First-principles data

revTPSS gives UAlGe2 (P4/mmm) a conventional cell volume of 71.84 Å³ and a number of atoms in the cell of 4.
r²SCAN+rVV10 gives AgZn2InTe4 (I-4) a conventional cell volume of 490.9 Å³ and a number of atoms in the cell of 16.
rev-vdW-DF2 gives S (P21/c) a conventional cell volume of 893.9 Å³ and a number of atoms in the cell of 36.
r²SCAN+rVV10 predicts that Co2InSn2Pb (Cmmm) has a conventional cell volume (Z = 4) of 442.3 Å³ and a volume per atom of 18.43 Å³.
PET-MAD-S 1.6 (machine-learned potential) predicts that Cd2BN2Cl (C2/c) has a conventional cell volume (24 atoms) of 421.5 Å³ and a volume per atom of 17.56 Å³.
HSEsol gives KCaInSb2 (I-4m2) a conventional cell volume (10 atoms) of 340.9 Å³ and a volume per atom of 34.09 Å³.
HSE06 hybrid DFT predicts that V6PtAl (Pm-3) has a conventional cell volume of 107.4 Å³ and a number of formula units Z of 1.
BEEF-vdW gives LaCu4Al (Cmmm) a conventional cell volume (12 atoms) of 204.1 Å³.